We ran the filling of voids (a learned potential's choice of filling) on orthorhombic Y₂CrVO₈ (F222, no. 22) and found that its number of Li atoms inserted per formula unit is 1.